DFT results

Sr<sub>2</sub>NbRuO<sub>6</sub> in I4/m by GGA-PBEsol => volume of the conventional unit cell 247.2 Å³, number of formula units Z 2, volume per atom 12.36 Å³
Ti<sub>2</sub>Ru<sub>3</sub>IrAl<sub>2</sub> in I-4m2 by HSE => unit cell volume (16 atoms) 219.3 Å³
Sc<sub>3</sub>Te<sub>2</sub>Se in P-3m1 by AM05 => cell volume 137.1 Å³, number of formula units Z 1
Y<sub>2</sub>Ag<sub>2</sub>Al<sub>3</sub> in C2/m by r²SCAN => volume of the unit cell 286.9 Å³, number of atoms in the cell 14, volume per atom 20.49 Å³
N in Cmcm by SevenNet-l3i5+D3(BJ) (machine-learned potential) => cell volume V (8 atoms) 161.1 Å³
orthorhombic PtSi by PET-OMat-S (machine-learned potential) => unit-cell volume 122.5 Å³, number of formula units Z 4
Cd<sub>5</sub>OS<sub>4</sub> in I-4m2 by GGA-PBEsol => unit cell volume 452.2 Å³, number of formula units Z 2, volume per atom 22.61 Å³
InBi in F-43m by MACE-MPA-0 (machine-learned potential) => volume of the conventional unit cell (8 atoms) 313.6 Å³
rock-salt NbC in Fm-3m by GGA-PBE => conventional cell volume 90.04 Å³, number of formula units Z 4
AsSbSTe2 in R3m by optB88-vdW => cell volume (hexagonal axes, Z = 3) 438.6 Å³
ScMg<sub>2</sub>Si<sub>2</sub> in P-3m1 by r²SCAN => unit cell volume (5 atoms) 103.6 Å³
NaHgAs in P6<sub>3</sub>mc by r2SCAN+rVV10 => volume of the conventional unit cell 132.1 Å³, number of formula units Z 2